## monoclinic Ag₂TiO₃ (silver titanate) in C2/c, monoclinic, conduction-band electrons
r²SCAN + SOC results
Seebeck coefficient S at T = 300 K and doping concentration 1e+18 cm⁻³: -533 μV K⁻¹
Seebeck coefficient S at T = 300 K and doping concentration 1e+19 cm⁻³: -337 μV K⁻¹
Seebeck coefficient S at T = 300 K and doping concentration 1e+20 cm⁻³: -160 μV K⁻¹
Seebeck coefficient S at T = 300 K and doping concentration 1e+21 cm⁻³: -38 μV K⁻¹

## La2ZnTiO6 in P21/c, holes
HSE06 + SOC results
Seebeck coefficient S at T = 300 K and doping concentration 1e+18 cm⁻³: 562 μV K⁻¹
Seebeck coefficient S at T = 300 K and doping concentration 1e+19 cm⁻³: 369 μV K⁻¹
Seebeck coefficient S at T = 300 K and doping concentration 1e+20 cm⁻³: 210 μV K⁻¹
Seebeck coefficient S at T = 300 K and doping concentration 1e+21 cm⁻³: 101 μV K⁻¹

## rhombohedral Rb₂BaMo₂O₈ in R-3m, rhombohedral, conduction-band electrons
HSE06 + SOC results
Seebeck coefficient S at T = 300 K and doping concentration 1e+18 cm⁻³: -693 μV K⁻¹
Seebeck coefficient S at T = 300 K and doping concentration 1e+19 cm⁻³: -495 μV K⁻¹
Seebeck coefficient S at T = 300 K and doping concentration 1e+20 cm⁻³: -299 μV K⁻¹
Seebeck coefficient S at T = 300 K and doping concentration 1e+21 cm⁻³: -117 μV K⁻¹

## hexagonal Li₈SiO₆ (octalithium silicate) in P6₃cm, hexagonal, p-type transport
HSE06 + SOC results
remark: The holes are so heavy that they may hop rather than move in bands, which the calculation assumes
Seebeck coefficient S at T = 300 K and doping concentration 1e+18 cm⁻³: 784 μV K⁻¹
Seebeck coefficient S at T = 300 K and doping concentration 1e+19 cm⁻³: 586 μV K⁻¹
Seebeck coefficient S at T = 300 K and doping concentration 1e+20 cm⁻³: 388 μV K⁻¹
Seebeck coefficient S at T = 300 K and doping concentration 1e+21 cm⁻³: 198 μV K⁻¹

## tetragonal Mg₁₅ZnO₁₆ in P4/mmm, tetragonal, conduction-band electrons
r²SCAN + SOC results
Seebeck coefficient S at T = 300 K and doping concentration 1e+18 cm⁻³: -366 μV K⁻¹
Seebeck coefficient S at T = 300 K and doping concentration 1e+19 cm⁻³: -180 μV K⁻¹
Seebeck coefficient S at T = 300 K and doping concentration 1e+20 cm⁻³: -52 μV K⁻¹

## orthorhombic MoO₂Cl₂·H₂O in Pmn2₁, orthorhombic, p-type transport
r²SCAN + SOC results
Seebeck coefficient S at T = 300 K and doping concentration 1e+18 cm⁻³: 765 μV K⁻¹
Seebeck coefficient S at T = 300 K and doping concentration 1e+19 cm⁻³: 567 μV K⁻¹
Seebeck coefficient S at T = 300 K and doping concentration 1e+20 cm⁻³: 371 μV K⁻¹
Seebeck coefficient S at T = 300 K and doping concentration 1e+21 cm⁻³: 187 μV K⁻¹

## TiO2-II in Pbcn, electrons
r²SCAN + SOC results
Seebeck coefficient S at T = 300 K and doping concentration 1e+18 cm⁻³: -786 μV K⁻¹
Seebeck coefficient S at T = 300 K and doping concentration 1e+19 cm⁻³: -588 μV K⁻¹
Seebeck coefficient S at T = 300 K and doping concentration 1e+20 cm⁻³: -391 μV K⁻¹
Seebeck coefficient S at T = 300 K and doping concentration 1e+21 cm⁻³: -204 μV K⁻¹

## tetragonal LiSi (lithium monosilicide) in I4₁/a, tetragonal, p-type transport
r²SCAN + SOC results
remark: The undoped crystal's own electrons and holes change the coefficient by 10 μV/K or more up to 10¹⁹ per cm³ at 300 K, up to 10²⁰ at 600 K and up to 10²⁰ at 900 K, and the second set's often at heavier doping and lower temperature too. Those values, of which some even have their sign reversed, hang on the gap, and on giving electrons and holes the same relaxation time. r2SCAN usually makes a gap too narrow. HSE06 gives these bands a gap of 0.23 eV
Seebeck coefficient S at T = 300 K and doping concentration 1e+18 cm⁻³: -34 μV K⁻¹
Seebeck coefficient S at T = 300 K and doping concentration 1e+19 cm⁻³: 116 μV K⁻¹
Seebeck coefficient S at T = 300 K and doping concentration 1e+20 cm⁻³: 112 μV K⁻¹
Seebeck coefficient S at T = 300 K and doping concentration 1e+21 cm⁻³: 37 μV K⁻¹

## trigonal AgTaF₆ (silver hexafluorotantalate) in P-31c, trigonal, p-type transport
HSE06 + SOC results
remark: The holes are so heavy that they may hop rather than move in bands, which the calculation assumes
Seebeck coefficient S at T = 300 K and doping concentration 1e+18 cm⁻³: 803 μV K⁻¹
Seebeck coefficient S at T = 300 K and doping concentration 1e+19 cm⁻³: 604 μV K⁻¹
Seebeck coefficient S at T = 300 K and doping concentration 1e+20 cm⁻³: 406 μV K⁻¹
Seebeck coefficient S at T = 300 K and doping concentration 1e+21 cm⁻³: 208 μV K⁻¹

## orthorhombic In₂Te₂S in Imm2, orthorhombic, conduction-band electrons
r²SCAN + SOC results
Seebeck coefficient S at T = 300 K and doping concentration 1e+18 cm⁻³: -265 μV K⁻¹
Seebeck coefficient S at T = 300 K and doping concentration 1e+19 cm⁻³: -108 μV K⁻¹
Seebeck coefficient S at T = 300 K and doping concentration 1e+20 cm⁻³: -92 μV K⁻¹
Seebeck coefficient S at T = 300 K and doping concentration 1e+21 cm⁻³: -37 μV K⁻¹

## anatase hafnia in I4₁/amd, tetragonal, conduction-band electrons
HSE06 + SOC results
Seebeck coefficient S at T = 300 K and doping concentration 1e+18 cm⁻³: -453 μV K⁻¹
Seebeck coefficient S at T = 300 K and doping concentration 1e+19 cm⁻³: -259 μV K⁻¹
Seebeck coefficient S at T = 300 K and doping concentration 1e+20 cm⁻³: -96 μV K⁻¹
Seebeck coefficient S at T = 300 K and doping concentration 1e+21 cm⁻³: -23 μV K⁻¹

## monoclinic Al(TeO₃)F in P2₁/c, monoclinic, conduction-band electrons
r²SCAN + SOC results
Seebeck coefficient S at T = 300 K and doping concentration 1e+18 cm⁻³: -655 μV K⁻¹
Seebeck coefficient S at T = 300 K and doping concentration 1e+19 cm⁻³: -457 μV K⁻¹
Seebeck coefficient S at T = 300 K and doping concentration 1e+20 cm⁻³: -265 μV K⁻¹
Seebeck coefficient S at T = 300 K and doping concentration 1e+21 cm⁻³: -112 μV K⁻¹